Calculated properties

Within DFT (r2SCAN), rhombohedral CTi₂Zn (space group R-3m) is found to have a nearest neighbours (Ti–C) of 2.10 Å and a nearest neighbours (Ti–Zn) of 2.83 Å.
orthorhombic AuCdRbS₂ (space group Pcca) was studied in r2SCAN+rVV10, where its nearest neighbours (Au–S) equals 2.31 Å, its nearest neighbours (Cd–S) equals 2.60 Å and its nearest neighbours (Rb–S) equals 3.37 Å.
Cu3Cr4O12 (space group Im-3) was studied in r2SCAN+U, where its nearest neighbours (Cu–O) equals 1.85 Å and its nearest neighbours (Cr–O) equals 1.91 Å.
Within DFT (r2SCAN), Nb3GeC2 (space group P63/mmc) is found to have a nearest neighbours (Nb–C) of 2.19 Å and a nearest neighbours (Nb–Ge) of 2.77 Å.
orthorhombic C₈H₁₂FeN₂O₄S (space group Pmc2₁) was studied in r2SCAN+rVV10, where its nearest neighbours (N–H) equals 1.02 Å, its nearest neighbours (H–C) equals 1.09 Å, its nearest neighbours (C–C) equals 1.39 Å, its nearest neighbours (O–S) equals 1.48 Å and its nearest neighbours (Fe–O) equals 2.04 Å.
Within DFT (r2SCAN), Hf4CoNiAs2 (space group Pm) is found to have a nearest neighbours (Ni–As) of 2.40 Å, a nearest neighbours (Co–As) of 2.44 Å, a nearest neighbours (Hf–Co) of 2.61 Å and a nearest neighbours (Hf–Ni) of 2.66 Å.
triclinic LiO₆PPu (space group P-1) was studied in DFT (r2SCAN), where its nearest neighbours (P–O) equals 1.52 Å, its nearest neighbours (Pu–O) equals 1.75 Å and its nearest neighbours (Li–O) equals 2.00 Å.
VCrC (space group P3m1) was studied in DFT (r2SCAN), where its nearest neighbours (Cr–C) equals 1.96 Å and its nearest neighbours (V–C) equals 2.00 Å.
cubic RhSnTa₆ (space group Pm-3) was studied in DFT (r2SCAN), where its nearest neighbours (Ta–Ta) equals 2.56 Å, its nearest neighbours (Ta–Rh) equals 2.91 Å and its nearest neighbours (Ta–Sn) equals 2.93 Å.
Within DFT (r2SCAN), trigonal BO₅PYb (space group P3₂21) is found to have a nearest neighbours (B–O) of 1.43 Å, a nearest neighbours (P–O) of 1.50 Å and a nearest neighbours (Yb–O) of 2.36 Å.
tetragonal Bi₂CsPbTl (space group I-4m2) was studied in r2SCAN+rVV10, where its nearest neighbours (Bi–Bi) equals 3.11 Å, its nearest neighbours (Pb–Bi) equals 3.24 Å, its nearest neighbours (Tl–Bi) equals 3.24 Å and its nearest neighbours (Cs–Bi) equals 4.12 Å.
monoclinic CoF₇Na₃ (space group Cm) was studied in r2SCAN+U, where its nearest neighbours (Co–F) equals 1.78 Å and its nearest neighbours (Na–F) equals 2.10 Å.
Within DFT (r2SCAN), Ti2NbNi (space group P4/mmm) is found to have a nearest neighbours (Ti–Ni) of 2.64 Å and a nearest neighbours (Ti–Nb) of 2.79 Å.
Bi7Sb3 (space group R3m) was studied in r2SCAN+rVV10, where its nearest neighbours (Bi–Sb) equals 3.00 Å and its nearest neighbours (Bi–Bi) equals 3.06 Å.
Within DFT (r2SCAN), monoclinic Fe₇Ga₃ (space group C2/m) is found to have a nearest neighbours (Fe–Ga) of 2.53 Å and a nearest neighbours (Fe–Fe) of 2.54 Å.
Ti6ZnTe2 (space group P-62m) was studied in DFT (r2SCAN), where its nearest neighbours (Ti–Zn) equals 2.51 Å and its nearest neighbours (Ti–Te) equals 2.76 Å.
Within r2SCAN+rVV10, monoclinic Ag₂As₂Se₅ (space group C2/m) is found to have a nearest neighbours (As–Se) of 2.40 Å and a nearest neighbours (Ag–Se) of 2.58 Å.
rhombohedral I₃NaPb (space group R3c) was studied in r2SCAN+rVV10, where its nearest neighbours (Na–I) equals 3.13 Å and its nearest neighbours (Pb–I) equals 3.21 Å.
Within DFT (r2SCAN), Ti2Pd9Ag (space group P4/mmm) is found to have a nearest neighbours (Ti–Pd) of 2.66 Å, a nearest neighbours (Pd–Pd) of 2.73 Å and a nearest neighbours (Pd–Ag) of 2.77 Å.
rhombohedral H₆Na₄Ru (space group R-3c) was studied in DFT (r2SCAN), where its nearest neighbours (Ru–H) equals 1.74 Å and its nearest neighbours (Na–H) equals 2.31 Å.
Within DFT (r2SCAN), Y5Ni2Ga (space group I4/mcm) is found to have a nearest neighbours (Ni–Ni) of 2.66 Å, a nearest neighbours (Y–Ni) of 2.85 Å and a nearest neighbours (Y–Ga) of 3.20 Å.
Within r2SCAN+rVV10, monoclinic C₈H₂₀ClCrNO₃ (space group C2) is found to have a nearest neighbours (H–C) of 1.09 Å, a nearest neighbours (N–C) of 1.51 Å, a nearest neighbours (Cr–O) of 1.60 Å and a nearest neighbours (Cr–Cl) of 2.18 Å.
trigonal vanadium hemicarbide (V₂C) (space group P-3m1) was studied in DFT (r2SCAN), where its nearest neighbours (V–C) equals 2.02 Å.
Within DFT (r2SCAN), Mn2Fe (space group Cmcm) is found to have a nearest neighbours (Mn–Fe) of 2.57 Å and a nearest neighbours (Mn–Mn) of 2.65 Å.